[r2SCAN meta-GGA] MgZr4Se8 [C2/m]: enthalpy of formation = -1.56 eV per atom
[r²SCAN+U] iron monouranate [Pca21, orthorhombic]: magnetic moment = 0.00 Bohr magnetons per atom
[r2SCAN meta-GGA] BaSnO2 [P21/c]: mean atoms-in-molecules (AIM) basin volume for Ba = 24.7 Å3, mean atoms-in-molecules (AIM) basin volume for Sn = 23.2 Å3, mean atoms-in-molecules (AIM) basin volume for O = 15.7 Å3
[MS1] GaNb2Zn3 [R-3m, rhombohedral], zirconium at the niobium position, 1 out of 8 (remark: doubtful: it includes the strain energy of another functional's geometry): energy of substitution = -0.41 eV
[DFT-LDA] AlBIn2Sb4 [Amm2, orthorhombic]: density of states within about 0.2 eV of the Fermi energy = 0.060 states/eV per atom
[r2SCAN meta-GGA] Ba5Ir2O9 [P321]: conduction-band Fröhlich electron–phonon coupling constant = 9.47, Frohlich coupling strength for holes = 5.55, average LO phonon energy = 38 meV
[r²SCAN+rVV10] C3H4BrCdN3S [P21/c, monoclinic]: D_calc = 2.89 g cm⁻³
[r²SCAN+rVV10] AlSY3 [Pnma, orthorhombic]: shortest Y–S bond length = 2.67 Å, shortest Y–Al bond length = 3.16 Å